With revPBE, we obtain for Heusler GaMn2V in Fm-3m a unit-cell volume (16 atoms) of 200.6 Å³.
Calculations on tetragonal InMg2Rh3 in P4/mmm with r²SCAN yield a unit-cell volume of 92.00 Å³ and a number of formula units Z of 1.
Calculations on cubic F3La in Pm-3n with r²SCAN yield a unit-cell volume (8 atoms) of 99.28 Å³.
With PBEsol, we obtain for Zr2TaC2N in P3m1 a unit-cell volume of 71.12 Å³ and a number of atoms in the cell of 6.